Calculated properties

Within r2SCAN, Gd2Cl3 (C2/m) is found to have a net magnetization of 0.0 μ_B/atom.

Within r²SCAN+rVV10, C8H16N4O5 (P21) is found to have a conduction-band effective mass at 10° from the normal to the (001) plane of 10 m_0, a me*[010] of 14 m_0 and an electron effective mass me* at 10° from a of 26 m_0.

Within r2SCAN, Al2RhNi (P4/mmm) is found to have a shortest Ni–Al bond length of 2.50 Å and a shortest Rh–Al bond length of 2.57 Å.

C18H28N2Si2 (P-1) was studied in r²SCAN+SOC, where its r2SCAN-calculated gap including spin-orbit effects equals 3.18 eV.

Within r2SCAN, Zn4Rh5Hf (P4/mmm) is found to have a heat of formation of -0.6 eV/atom.

Sr4La2Bi3O2 (I4/mmm) was studied in r²SCAN+rVV10, where its shortest La–O bond length equals 2.31 Å, its shortest Sr–O bond length equals 2.55 Å, its shortest Sr–Bi bond length equals 3.36 Å and its shortest La–Bi bond length equals 3.41 Å.

Within r2SCAN, SrRu2O6 (P-31m) is found to have a V/N of 14 Å3/atom.

The dilute limit of Sn doping in Ti8BiO7 (Cmmm) was studied in r2SCAN (remark: it replaces Bi; with a chemical potential of -0.05 eV for the replaced atom), where its heat of solution with respect to the pure elemental solute equals -0.89 eV.

YInP2O8 (I-4m2) was studied in r²SCAN+rVV10, where its G-modulus equals 67 GPa and its Young's modulus E equals 175 GPa.

Cu7Rh (Fm-3m) was studied in r2SCAN, where its elastic constant C11 equals 213 GPa, its elastic constant C12 equals 157 GPa and its elastic constant C44 equals 89.5 GPa.

When FeLu2S4 (Fd-3m) is measured, a = 10.81 Å (spinel). Within PBEsol, spinel FeLu2S4 is found to have an a of 10.63 Å.

MnN (C2/m) was studied in r2SCAN, where its 3d-projected electron count per Mn site in the occupied bands equals 5.2, its occupied Mn 3d band center relative to the Fermi level equals -3.50 eV, its 2p-projected electron count per N site in the occupied bands equals 4.4 and its occupied N 2p band center relative to the Fermi level equals -4.85 eV.

CsCl-type TlY was studied in r2SCAN (remark: metallic, and in good metals electrons carry most of the heat), where its electronic thermal conductivity LσT at 300 K (Wiedemann–Franz) equals 21 W/(m·K), its Pugh's ratio B/G equals 2.92, its longitudinal speed of sound equals 3.13 km s⁻¹, its shear-wave speed cs equals 1.52 km s⁻¹, its average acoustic velocity equals 1.71 km s⁻¹, its θD equals 169 K and its amorphous limit of the lattice thermal conductivity equals 0.38 W/(m·K).

V4SiTe4S4 (F-43m) was studied in r2SCAN, where its mean on-site interatomic force constant (IFC) for V equals 173 N/m, its mean on-site interatomic force constant (IFC) for Si equals 189 N/m, its mean on-site interatomic force constant (IFC) for Te equals 120 N/m and its mean on-site interatomic force constant (IFC) for S equals 145 N/m.

Within r²SCAN+rVV10, PuK6Br8 (R-3) is found to have an absolute value of the spin moment μS at the Pu site (SOC included) of 5.37 Bohr magnetons and a total spin magnetic moment with spin-orbit coupling of 5.86 μB per formula unit.

Within r2SCAN, W2LuKO8 (C2/c) is found to have a highest LO frequency of the IR-active modes of 944 1/cm.

Ca4P2Te (I-42d) (300 K) was studied in r²SCAN+rVV10, where its phonon frequency below which 50% of the heat is carried for a grain size of 100 nm equals 60 1/cm and its phonon frequency below which 90% of the heat is carried for a grain size of 100 nm equals 200 1/cm.

Sn8Cu2AgIn (I4/mmm) was studied in HSE06, where its heat of formation equals 0.1 eV/atom.

Ta2InBiO8 (P-1) (600 K) was studied in r2SCAN, where its heat-carrier mean free path (median) equals 2.6 nm, its v_median of heat-carrying phonons equals 2.2 km s⁻¹ and its τ_median of heat-conducting phonons equals 1.7 ps.

Within PBEsol, Pt2RhSc (P4/mmm) (+2% [100] uniaxial strain, lateral dimensions fixed) is found to have a density of electronic states g(E) within roughly 0.2 eV on either side of the Fermi level of 0.846 states/eV per atom, an average band velocity magnitude at EF of 4.181 10⁵ m/s, an energy relative to the unstrained structure of 6.080 meV atom⁻¹ and an axial stress under uniaxial loading (tensile positive) of 6.316 GPa.

Within r²SCAN+U, Mg2ZrO4 (P4122) is found to have a density of 4.05 g/cm^3.

A native oxygen interstitial (O(i)) in PtSm2BaO5 (P4/mbm) was studied in r²SCAN with HSE06 band edges (remark: further charges may be stable; 4f levels left out), where its acceptor ionization energy (0/1-) equals 1.50 eV, its E_CBM - E(0/1-) equals 2.40 eV, its E(1-/2-) - E_VBM equals 2.67 eV and its E_CBM - E(1-/2-) equals 1.23 eV.

the VAl2O4(211) surface (P4_122) was studied in r2SCAN (remark: may be polar), where its surface formation energy equals 2.0 J m-2.

Within r2SCAN, the L21 MnCo2Si(110) surface (MnCo2Si termination above MnCo2Si) is found to have a vacuum work function of 4.7 eV.